1. Al4CON2 (I-42m), (110) surface, ending in Al2CO over Al2N2, from the bulk band edges: DFT (r2SCAN) E_vac − E_CBM 3.44 eV